First-principles data

crystal, symmetry, method, result
chalcopyrite silver aluminium selenide (AgAlSe2), -, PBEsol, direction-averaged CLTE at 300 K 3.719 ×10⁻⁶ K⁻¹; macroscopic Grüneisen parameter at 300 K 0.433; CP(T = 300 K) 92.68 J/(mol K); absolute entropy at 298.15 K 151.40 J/(mol K)
Mg2GaTaN4, Pmn2_1, r2SCAN, CV at 50 K 16.0 J/(mol K); CV at 100 K 49.6 J/(mol K); CV at 200 K 106.4 J/(mol K); CV at 298 K 141.6 J/(mol K); CV at 600 K 180.8 J/(mol K); CV at 1000 K 192.8 J/(mol K)